DFT results

formula & symmetry & case & functional & moment within spheres of topmost atoms (Cu) [μB] \\
\hline
CuZn2(AsO4)2 & P-1 & (011) facet, terminated by Zn over O & DFT-r2SCAN & 0.68 \\